Calculated properties

Compound, Symmetry, System, Functional, Result
tetragonal MgHgSn2As4, No. 82, -, r²SCAN+rVV10, Pugh ratio (K/G) 2.30; longitudinal wave velocity 3.95 km/s; S-wave velocity VS 2.07 km/s; mean sound speed 2.32 km/s; θD 228 K; minimum lattice thermal conductivity κ_min 0.49 W m⁻¹ K⁻¹
Ca2Au3Ga4Sb, P-4m2, -, r²SCAN, Sb 5s electron count per atom (filled states) 1.6; DOS-weighted average of E − EF over occupied Sb 5s states -9.74 eV; Sb 5p electron count per atom (filled states) 3.4; DOS-weighted average of E − EF over occupied Sb 5p states -4.26 eV
tetragonal Hf2Au3, No. 129, -, r²SCAN, density of electronic states at εF 0.29 per eV per atom
orthorhombic Sc3Ni4As4, No. 71, -, r²SCAN, interband contribution to ε2 at 3 eV 14; interband contribution to ε2 at 5 eV 9.6
orthorhombic Ti3CO2, No. 70, neutral O vacancy defect, r²SCAN with the RPA's correction, O vacancy formation energy with RPA correction 4.86 eV
hexagonal TiTa2AlC2, No. 194, -, r²SCAN, atomic volume 12.9 Å³ per atom
monoclinic lutetium niobate (010)/trigonal lanthanum oxide (01-11) junction, -, -, r²SCAN+rVV10 with HSE06 band edges, Ev(LuNbO4) - Ev(La2O3) -1.15 eV; Ec(LuNbO4) - Ec(La2O3) -1.22 eV
tetragonal Zr2N, No. 141, -, r²SCAN, average atomic basin volume of zirconium from Bader analysis 18.2 Å^3; average atomic basin volume of nitrogen from Bader analysis 12.8 Å^3
YCu3S3, P-31m, at 300 K, r²SCAN, intragranular κ_lat along the a axis (grain size 100 nm) 1.2 W m⁻¹ K⁻¹; lattice thermal conductivity along the b axis within a single 100 nm grain 1.2 W m⁻¹ K⁻¹; κL along c in a single 100 nm grain 1.0 W m⁻¹ K⁻¹
trigonal Ga4B2As3Sb3, No. 156, +1.5% biaxial strain in the (0001) plane, GGA-PBEsol, lowest zone-center optical phonon frequency (negative if imaginary) 31.81 cm^-1
ThSnI6, P-31c, -, r²SCAN+rVV10, electron DOS effective mass 2.1 m_e; electron effective density of states (Nc) at room temperature 7.8e+19 per cm³; gap to the next-higher conduction band 0.10 eV; hole eff. mass 0.47 m_e; mh* (DOS) 0.44 m_e; effective density of states in the valence band at room temperature 7.4e+18 per cm³
monoclinic CsKNi(CN)4, No. 15, -, r²SCAN, elastic tensor component C11 21.9 GPa; elastic tensor component C12 8.2 GPa; elastic tensor component C13 6.7 GPa; elastic tensor component C22 31.2 GPa; elastic tensor component C23 13.6 GPa; elastic tensor component C33 35.7 GPa
tetragonal Tb2Ir5P2, No. 123, -, r²SCAN, density 15.31 g/cm³; energy relative to competing phases -2 meV atom⁻¹; electronic density of states at the Fermi level N(EF) 0.30 per eV per atom
cubic Sr6ZrO8(100) slab, No. 225, "terminated by O over Sr4O2, from the bulk band edges", r²SCAN, E_vac − E_VBM 4.23 eV
monoclinic LaZnF5, No. 15, "neutral F vacancy defect (site 1 of 3), 28-atom cell", HSE, calculated largest spacing between adjacent energy levels near the Fermi level 4.674 eV; calculated E_gap (HOMO-LUMO) 1.469 eV; total magnetization of the cell 1 Bohr magnetons; largest atomic spin magnetic moment 0.051 Bohr magnetons
α-pentatantalum trisilicide, No. 140, -, r²SCAN, high-energy cut-off of the phonon spectrum 61 meV